Simulation summary

Compound & Symmetry & Method & Remark & Result \\
\hline
orthorhombic Sb$_2$Se$_3$ & Pnma & PBE & - & conventional cell volume (Z = 4) 598.6 Å³ \\
RbHgBr$_3$ & Pm$\bar{3}$m & PET-OMat-S (machine-learned potential) & - & conventional cell volume (Z = 1) 180.2 Å³; volume per atom 36.03 Å³ \\
SrLaFeGeO6 & Cm & r²SCAN+U & - & unit-cell volume 232.8 Å³; number of formula units Z 2 \\
SrRuGe$_3$ & I4mm & r2SCAN & - & unit cell volume 202.9 Å³; number of atoms in the cell 10 \\
ordered BaZn$_{0.5}$Cd$_{0.5}$Sn & C2/m & HSE06 & - & unit cell volume (24 atoms) 799.2 Å³ \\
Sn$_3$O$_4$ & P2$_1$/c & LDA & - & unit cell volume 217.9 Å³; number of atoms in the cell 14; volume per atom 15.56 Å³ \\
IrCuO$_4$ & Cmmm & N12 & doubtful & volume of the unit cell 123.7 Å³; number of atoms in the cell 12; volume per atom 10.31 Å³ \\
Rh$_3$Zn$_8$ & C2/m & r2SCAN & - & unit cell volume 297.2 Å³; number of formula units Z 2 \\
Ba$_4$TeSI$_2$ & P$\bar{1}$ & r2SCAN & - & volume of the unit cell 642.8 Å³; number of atoms in the cell 16 \\
Nb$_3$W$_4$Mo$_4$ & C2/m & PET-OMat-S (machine-learned potential) & - & cell volume 363.4 Å³; number of atoms in the cell 22 \\
InAl$_2$PAs$_2$ & P3m1 & GFN1-xTB (tight binding) & - & volume of the unit cell 138.9 Å³; number of atoms in the cell 6 \\
Li3(CN2)(N3) & R3m & r2SCAN & - & cell volume (hexagonal axes, Z = 3) 317.5 Å³ \\